Calculated properties

Task: estimate the DFT-HSE06 result for SrVO3 (001) (No. 11) (terminated by O over Sr, from the bulk band edges).
Answer: E_vac − E_CBM 2.13 eV

Task: estimate the HSE06 + SOC result for conduction-band electrons in MgBeSe2 (No. 8).
Answer: (PF/τ)_max (300 K) 9.4 ×10¹⁰ W/(m K² s), (PF/τ)_max (600 K) 27 ×10¹⁰ W/(m K² s) and (PF/τ)_max (900 K) 46 ×10¹⁰ W/(m K² s)

Task: estimate the r²SCAN+rVV10 result for C7H12O6 (No. 4).
Answer: splitting of the top two valence bands 0.00 eV

Q: What does DFT-HSE06 give for a slab model of the (001) surface of RhSb (roughly 10 angstroms thick) (remark: doubtful)?
A: The work function is 4.80 eV.